HgAs$_2$O$_6$ (P$\bar{3}$1m) / r2SCAN with spin–orbit coupling / undoped Seebeck coefficient (a, 900 K): -536 μV/K / undoped Seebeck coefficient (c, 900 K): -354 μV/K
NdKTe$_2$ (R$\bar{3}$m) / HSE / undoped Seebeck coefficient (900 K): -174 μV/K
β-ZrSi (Cmcm) / HSE06 with spin–orbit coupling / undoped Seebeck coefficient (c, 300 K): -9 μV/K / undoped Seebeck coefficient (c, 600 K): -17 μV/K / undoped Seebeck coefficient (c, 900 K): -24 μV/K
ZrZnSr$_2$S$_5$ (Cmc2$_1$) / r2SCAN with spin–orbit coupling (remark: The undoped crystal's own electrons and holes change the coefficient by 10 μV/K or more up to 10¹⁸ per cm³ at 900 K, and the second set's often at heavier doping and lower temperature too. Those values hang on the gap, and on giving electrons and holes the same relaxation time. r2SCAN usually makes a gap too narrow. HSE06 gives these bands a gap of 1.73 eV) / undoped Seebeck coefficient (600 K): -386 μV/K / undoped Seebeck coefficient (900 K): -328 μV/K
BiCa$_2$Ba$_2$SbS (I4mm) / r2SCAN with spin–orbit coupling (remark: The undoped crystal's own electrons and holes change the coefficient by 10 μV/K or more up to 10¹⁸ per cm³ at 600 K and up to 10¹⁹ at 900 K, and the second set's often at heavier doping and lower temperature too. Those values hang on the gap, and on giving electrons and holes the same relaxation time. r2SCAN usually makes a gap too narrow. HSE06 gives these bands a gap of 0.56 eV) / undoped Seebeck coefficient (a, 300 K): 23 μV/K / undoped Seebeck coefficient (a, 600 K): -24 μV/K / undoped Seebeck coefficient (a, 900 K): -39 μV/K / undoped Seebeck coefficient (c, 300 K): -597 μV/K / undoped Seebeck coefficient (c, 600 K): -128 μV/K / undoped Seebeck coefficient (c, 900 K): 51 μV/K
BeZrSi (P6$_3$/mmc) / r2SCAN with spin–orbit coupling (remark: The undoped crystal's own electrons and holes change the coefficient by 10 μV/K or more up to 10²¹ per cm³ at 300 K, up to 10²¹ at 600 K and up to 10²¹ at 900 K, and the second set's often at heavier doping and lower temperature too. Those values, of which some even have their sign reversed, hang on the overlap, and on giving electrons and holes the same relaxation time. HSE06 gives these bands no gap) / undoped Seebeck coefficient (300 K): -15 μV/K / undoped Seebeck coefficient (600 K): -15 μV/K / undoped Seebeck coefficient (900 K): -15 μV/K
SnHgCu$_2$SeS$_3$ (Cm) / HSE06 with spin–orbit coupling / undoped Seebeck coefficient (600 K): -355 μV/K / undoped Seebeck coefficient (900 K): -225 μV/K
GeSi7 (P-43m) / HSE06 with spin–orbit coupling / undoped Seebeck coefficient (600 K): 182 μV/K / undoped Seebeck coefficient (900 K): 141 μV/K
ZnCdSe$_2$ (R3m) / HSE06 with spin–orbit coupling / undoped Seebeck coefficient (900 K): -648 μV/K
BeMgSi$_2$As$_4$ (I$\bar{4}$) / HSE06 with spin–orbit coupling / undoped Seebeck coefficient (a, 900 K): -293 μV/K / undoped Seebeck coefficient (c, 900 K): -82 μV/K
CdHgTe$_2$ (Pmn2$_1$) / HSE06 with spin–orbit coupling / undoped Seebeck coefficient (a, 300 K): -564 μV/K / undoped Seebeck coefficient (a, 600 K): -308 μV/K / undoped Seebeck coefficient (a, 900 K): -209 μV/K / undoped Seebeck coefficient (b, 300 K): -605 μV/K / undoped Seebeck coefficient (b, 600 K): -314 μV/K / undoped Seebeck coefficient (b, 900 K): -212 μV/K
Ni$_4$Zr$_3$Ge$_4$ (Immm) / HSE06 with spin–orbit coupling / undoped Seebeck coefficient (a, 300 K): 13 μV/K / undoped Seebeck coefficient (a, 600 K): 23 μV/K / undoped Seebeck coefficient (a, 900 K): 27 μV/K / undoped Seebeck coefficient (b, 300 K): 27 μV/K / undoped Seebeck coefficient (b, 600 K): 40 μV/K / undoped Seebeck coefficient (b, 900 K): 36 μV/K